Calculated properties

Within r2SCAN, Cr2TiS4 (space group Cm) is found to have a cell volume of 238.4 Å³ and a number of atoms in the cell of 14.
K2PtCl6-type Rb2WCl6 was studied in r2SCAN, where its volume of the conventional unit cell (36 atoms) equals 992.8 Å³.
Within r2SCAN+SOC, Au3Cu2Sn (space group #155) is found to have a unit cell volume (hexagonal axes, 18 atoms) of 325.4 Å³.
Within PET-OMAD-S (machine-learned potential), Ba2HfO4 (space group #139) is found to have a cell volume V (14 atoms) of 229.6 Å³.
Within PBEsol+D3, KRbMg2As2 (space group #99) is found to have a volume of the unit cell of 161.0 Å³, a number of formula units Z of 1 and a volume per atom of 26.83 Å³.
Cu2CdGeSSe3 (space group Cm) was studied in r2SCAN, where its unit cell volume equals 355.4 Å³ and its number of atoms in the cell equals 16.
LiBiO3 (space group #167) was studied in PBEsol, where its conventional cell volume (hexagonal axes) equals 360.7 Å³ and its number of atoms in the cell equals 30.
rock-salt AgBr (space group #225) was studied in PET-OMATPES (a learned potential that was trained on r2SCAN), at its own relaxed structure and not DFT's, where its cell volume (8 atoms) equals 193.8 Å³.